* BiSI (P4/mmm): r2SCAN+D4, averaged at 300 K avg. m_h* 0.73 m_0
* alpha-MnSe: r2SCAN+rVV10, averaged at 300 K avg. m_h* 0.36 m_0